Computed values

crystal & symmetry & method & result \\
\hline
K8Ag8Bi7ScCl40 & P-1 & HSEsol & cell volume 1960 Å³; number of atoms in the cell 64 \\
Ag$_{3}$V & Pm-3m & TM & volume of the unit cell 67.07 Å³; number of atoms in the cell 4 \\
ordered Sn$_{0.5}$Ge$_{0.5}$SSe & Pm & PET-OMat-S+D3(BJ) (machine-learned potential) & unit cell volume 135.7 Å³; number of atoms in the cell 6; volume per atom 22.62 Å³ \\
Cr$_{3}$Si$_{4}$Ta & R3 & DFT (PBEsol) & unit cell volume (hexagonal axes) 307.7 Å³; number of formula units Z 3 \\
CoSn & Pm-3m & SevenNet-0 (machine-learned potential) & unit cell volume (2 atoms) 30.99 Å³; volume per atom 15.49 Å³ \\
ordered BaGa$_{0.5}$Al$_{3.5}$ & P-4m2 & SevenNet-0 (machine-learned potential) & unit cell volume (10 atoms) 238.8 Å³ \\
Co$_{2}$MoSi$_{2}$V & P-4m2 & DFT (PBE) & cell volume 82.41 Å³; number of atoms in the cell 6 \\
Au$_{2}$InSi$_{3}$ & P-4m2 & DFT (PBEsol) & unit cell volume 115.6 Å³; number of formula units Z 1 \\